tetragonal MoRh2Al (space group P4/mmm)
functional: MACE-MPA-0 (machine-learned potential)
conventional cell volume: 56.47 Å³
number of formula units Z: 1

rhombohedral BaSrTi2O6 (BST50) (space group R3m)
functional: RPBE
unit cell volume (hexagonal axes, 30 atoms): 402.7 Å³
volume per atom: 13.42 Å³